Computed values

Crystal, Space group, Case, Theory, Remark, Result
C22H22Cl2S2, P-1, -, r2SCAN+rVV10, -, electric field gradient (EFG) Vzz at sulfur nuclei 16.8 ×10²¹ V/m²; asymmetry parameter of the electric field gradient at S 0.77; unsigned quadrupole coupling constant (QCC) of S 28.2 MHz; max. NQR freq. (S) 15.4 MHz; electric field gradient (EFG) Vzz at chlorine nuclei 35.1 ×10²¹ V/m²; asymmetry parameter of the electric field gradient at Cl 0.13
NaCl-type MnTe, -, -, r2SCAN+rVV10 and HSE06, -, maximum polar LO phonon wavenumber 190 cm-1
Ti13S24(113) slab, P-1, "TiS3 (out of Ti6S12) termination above Ti6S10 (out of Ti7S12) and Ti6S12 and, on the other side, TiS2 (out of Ti7S12) termination above Ti5S9 (out of Ti6S12) and Ti7S12", DFT (r2SCAN), -, average surface energy 0.72 J/m2; mean tensile surface stress averaged over in-plane directions 0.0 N/m
WCa3O6, P2_1/c, "substitutional nitrogen on the oxygen site, Wyckoff position 4e at (0.26, 0.73, 0.43)", hybrid DFT (HSE06), -, E(3+/2+) - E_VBM 1.85 eV; E_CBM - E(3+/2+) 2.89 eV
Zn3CdTe4, P-43m, substitutional lithium on the cadmium site, DD-RSH-CAM, -, E(0/-) - E_VBM 0.08 eV; E_CBM - E(0/-) 2.42 eV
Ti4RhIr2, R-3m, -, DFT (r2SCAN), -, electric field gradient (EFG) Vzz at rhodium nuclei -1.05 ×10²¹ V/m²; asymmetry parameter of the electric field gradient at Rh 0.00
Ni5PdP2, Immm, -, DFT (r2SCAN), "metallic, and in good metals electrons carry most of the heat", bulk modulus divided by modulus of rigidity 3.05; longitudinal sound velocity 5.82 km s⁻¹; shear wave velocity 2.78 km s⁻¹; average sound velocity 3.12 km s⁻¹; θ_Debye 410 K; amorphous limit of the lattice thermal conductivity 1.2 W/(m K)
MgK2Cl4, I4/mmm, -, r2SCAN+rVV10, -, modulus of elasticity in shear 12.9 GPa; Young's modulus 33.5 GPa; negative ratio of transverse to axial strain 0.30; density 2.18 g/cm^3; bulk modulus 27.3 GPa; universal anisotropy index (5G_V/GR + KV/KR − 6) 0.91